K2PtS2(011) covered by RuAl(100) / r2SCAN+rVV10 with HSE06 band edges (remark: this method failed a lab check: a barrier's change between two metals on one substrate) / ΦBn: 0.347 eV / ΦBp: 2.06 eV
K2AgAlAs2 [Ibam] / r2SCAN+rVV10 / formation energy per atom: -0.57 eV/atom
BaLaSi4N7 [P6_3mc] / r2SCAN / root-mean-square displacement of Ba along one axis at 298 K: 0.079 Å / root-mean-square displacement of La along one axis at 298 K: 0.066 Å / root-mean-square displacement of Si along one axis at 298 K: 0.061 Å / root-mean-square displacement of N along one axis at 298 K: 0.080 Å
Na2Pd3Sn5 [Cmc2_1] / Meep, on r2SCAN / photomask dense-line image contrast: 93.4 % / mask's best-focus shift between two pitches: 12.7 nm
PtZn2Ge [P63/mmc] / r2SCAN (remark: metallic, and in good metals electrons carry most of the heat) / B/G: 4.62 / longitudinal elastic wave velocity (vl): 4.01 km/s / sound velocity vT (shear mode): 1.64 km/s / average acoustic velocity: 1.86 km/s / Debye temperature: 220 K / glass limit of κ_lat: 0.64 W/(m K)
CrTa4S8 [P63/mmc] / r2SCAN / K0: 86 GPa
(11-20) MgY2CoO6 surface [R-3], slab thickness = 8.1 Å / PBEsol / magnetic moment: 0.23 μB/atom
Hf2Pt9Zn [P4/mmm] / r2SCAN / Drude plasma frequency: 3.49 eV / Fermi velocity vF (rms): 3.76 ×10⁵ m/s / ρ0 × λ: 17.8 ×10⁻¹⁶ Ω m² / smallest intraband plasma frequency: 3.28 eV / maximum plasma energy ħω_p: 3.59 eV / ρλ product along the best axis: 16.4 ×10⁻¹⁶ Ω m²
rhombohedral LaAlO3, V_Al–Mg_Al pair / HSE06 (remark: a level of Mg_Al–v_Al may be missing) / spin magnetic moment in the -2 charge state: 0 Bohr magnetons / spin magnetic moment in the -4 charge state: 0 Bohr magnetons
NiAl [P2_13] / r2SCAN / ε2 at 3 eV excluding the intraband (Drude) term: 14 / ε2 at 5 eV excluding the intraband (Drude) term: 10
W3MoS7O [Pm] / HSE06+D3(BJ) (remark: doubtful) / average electron effective mass: 0.53 m_e
wüstite (FeO) / RPBE / formation energy per atom: -0.78 eV/atom [lab value: formation enthalpy -266 kJ/mol, or -1.38 eV/atom (NaCl type)]